Calculated properties

crystal  symmetry  system  theory  remark  result
YIrAgAl5  C2/m, monoclinic  ε = +2% along [010], all other strain components zero  r2SCAN  -  density of states within about 0.4 eV of the Fermi level 0.316 states/eV per atom; energy relative to the unstrained cell 3.871 meV/atom; uniaxial stress, positive in tension 3.229 GPa
Ta3W3C2N4  P3m1, trigonal  point defect V_Ta× (site 1 of 3), calculated in a cell of 48 atoms  HSEsol  -  density of states within about 0.4 eV of the Fermi level 0.163 states/eV per atom
TiMoS2Se2  Pm  I substituting for S (site 3 of 4), 25% I  r2SCAN+rVV10  -  density of states within about 0.4 eV of the Fermi level 0.577 states/eV per atom
Bi2Te3-type In2Te3  R-3m  Au substituting for In, 7.14% Au  r2SCAN+D3(BJ)  -  density of states within about 0.4 eV of the Fermi level 0.341 states/eV per atom
Ta2Nb4CN5  P-6m2, hexagonal  point defect N_i×, calculated in a cell of 48 atoms  r2SCAN  -  density of states within about 0.4 eV of the Fermi level 0.175 states/eV per atom
TiPt2Ga  Pmmn, orthorhombic  point defect V_Ga×, calculated in a cell of 32 atoms  HISS  -  density of states within about 0.4 eV of the Fermi level 0.338 states/eV per atom
InAl5P3Sb3  P3m1, trigonal  -  LDA  -  density of states within about 0.4 eV of the Fermi level 0.078 states/eV per atom
CoPd2Ni9  P4/mmm, tetragonal  -  PBEsol  -  density of states within about 0.4 eV of the Fermi level 1.435 states/eV per atom; spin polarisation near the Fermi level -63.56 %; largest spin moment on one atom 1.788 μB
Ti2TaMoGe2  Pmc21, orthorhombic  -  PBEsol  -  density of states within about 0.4 eV of the Fermi level 0.398 states/eV per atom
CoCuPtAl2  Pmm2  1 + 1 superlattice  TPSS  -  density of states within about 0.4 eV of the Fermi level 0.533 states/eV per atom
La2YGaN  P4/mmm  neutral N vacancy, 30-atom cell  r2SCAN+SOC  -  density of states within about 0.4 eV of the Fermi level 0.612 states/eV per atom
ZrPd4Zn5  P4/mmm, tetragonal  point defect V_Pd× (next to 5 Pd, 8 Zn and 1 Zr), calculated in a cell of 40 atoms  r2SCAN+SOC  -  density of states within about 0.4 eV of the Fermi level 0.425 states/eV per atom
TaCo2Al  Fm-3m  Sr substituting for Ta, 1 in 8  r2SCAN  -  density of states within about 0.4 eV of the Fermi level 0.295 states/eV per atom; spin polarisation near the Fermi level 83.45 %; net spin moment of the cell 13 μB; largest spin moment on one atom 1.107 μB
NbAgIrCu  Pmmm, orthorhombic  -  LDA  -  density of states within about 0.4 eV of the Fermi level 0.804 states/eV per atom
Sc3Cu2Zn  P4/mmm, tetragonal  point defect Al_Zn, 1/4 substitution  PBEsol  -  density of states within about 0.4 eV of the Fermi level 0.833 states/eV per atom
Y2CO  R-3m, rhombohedral  -  BEEF-vdW  doubtful: the average over energy may be far from the value at the Fermi level itself, and can even change the other way  density of states within about 0.4 eV of the Fermi level 0.235 states/eV per atom
TiAl2  I41/amd  +0.75% biaxial strain in the (001) plane  rMS-RPBEl  -  density of states within about 0.4 eV of the Fermi level 0.436 states/eV per atom
AlRhPdZn  Imm2  -  AM05  -  density of states within about 0.4 eV of the Fermi level 0.377 states/eV per atom
Y2Ir2Zn  Immm, orthorhombic  -  r2SCAN  -  density of states within about 0.4 eV of the Fermi level 0.480 states/eV per atom
IrGaO4  Cmmm, orthorhombic  -  PBEsol  -  density of states within about 0.4 eV of the Fermi level 0.529 states/eV per atom
Zr4SiC2  Cmcm  Cl substituting for C, 1 in 8  r2SCAN  -  density of states within about 0.4 eV of the Fermi level 0.422 states/eV per atom
NbPt3  I4/mmm, tetragonal  point defect Pd_Pt (site 1 of 2), 16.7% Pd doping  r2SCAN  -  density of states within about 0.4 eV of the Fermi level 0.482 states/eV per atom
HfZrCN  P3m1, trigonal  point defect Cl_N (site 1 of 3), 1/9 substitution  HSE06  -  density of states within about 0.4 eV of the Fermi level 0.214 states/eV per atom
Fe3Ga2Ge4  Cmcm, orthorhombic  -  optPBE-vdW  -  density of states within about 0.4 eV of the Fermi level 0.549 states/eV per atom; spin polarisation near the Fermi level -6.10 %; largest spin moment on one atom 0.893 μB